Ru₂ZnB₂ (Cmmm, orthorhombic) / r2SCAN / unit cell volume: 104.9 Å³ / number of formula units Z: 2 / volume per atom: 10.49 Å³
Fe₇Pt₃PdNi₃ (P4mm, tetragonal) / r2SCAN / volume of the unit cell: 179.3 Å³ / number of atoms in the cell: 14 / volume per atom: 12.81 Å³
LaMoO₄ (C2/c, monoclinic) / r2SCAN+U / conventional cell volume (24 atoms): 330.2 Å³
MgGaAl (Imma, orthorhombic) / HISS / conventional cell volume: 220.8 Å³ / number of formula units Z: 4
Ti₂CSn MAX phase (P6₃/mmc, hexagonal) / PBEsol / cell volume V: 116.3 Å³ / number of atoms in the cell: 8
GdLu(PO₄)₂ (I-4m2, tetragonal) / r2SCAN / volume of the conventional unit cell (Z = 2): 286.6 Å³
Ba₃Gd₂IrO₉ (P-3m1, trigonal) / r2SCAN / conventional cell volume: 236.8 Å³ / number of formula units Z: 1
CsCl-type strontium monoxide / rigid-ion Morse (force field) / unit-cell volume (2 atoms): 29.76 Å³
Zr₃MoCN₃ (Amm2, orthorhombic) / r2SCAN+SOC / unit cell volume (Z = 2): 188.7 Å³
AuCuPdSn (Ama2) / r2SCAN / cell volume: 262.5 Å³ / number of formula units Z: 4
Nb3CN2 (P-6m2) / PBE / cell volume (6 atoms): 66.82 Å³ / volume per atom: 11.14 Å³
wadeite-type Rb₂ZrSi₃O₉ / r2SCAN / conventional cell volume: 443.7 Å³ / number of formula units Z: 2
Mg4HgS5 (C2/m) / r2SCAN+rVV10 / unit cell volume: 377.2 Å³ / number of formula units Z: 2
Pb2BiI (R-3m) / r2SCAN / cell volume V (hexagonal axes): 452.4 Å³ / number of atoms in the cell: 12
Mn₄Pt₂CuAg (C222, orthorhombic) / SevenNet-l3i5 (machine-learned potential) (remark: not the ground state) / cell volume V (Z = 2): 229.1 Å³
Ag₂Ga₂STe₃ (C2, monoclinic) / r2SCAN / unit cell volume: 450.2 Å³ / number of formula units Z: 2
rubidium niobate (R3m, rhombohedral) / r2SCANh / unit cell volume (hexagonal axes, Z = 3): 204.0 Å³
BaYAuSeS₂ (Cmcm, orthorhombic) / r2SCAN+rVV10 / cell volume V: 600.7 Å³ / number of formula units Z: 4 / volume per atom: 25.03 Å³
B2 rubidium chloride / LDA / volume of the conventional unit cell: 54.14 Å³ / number of atoms in the cell: 2 / volume per atom: 27.07 Å³
HfTi₃C₂N₂ (I4/mmm, tetragonal) / r2SCAN / unit cell volume (16 atoms): 167.0 Å³
NaVSi₂O₆ (C2/c, monoclinic) / r2SCAN / volume of the conventional unit cell (40 atoms): 426.8 Å³
LaNiBN (P4/nmm, tetragonal) / r2SCAN / volume of the unit cell: 103.8 Å³ / number of formula units Z: 2 / volume per atom: 12.98 Å³
C₂₆H₁₆Te₂ (P2₁/c, monoclinic) / rVV10 / unit cell volume (Z = 2): 952.4 Å³
AgCuCdSnSe₃S (P1, triclinic) / HSE06 / volume of the conventional unit cell (8 atoms): 204.9 Å³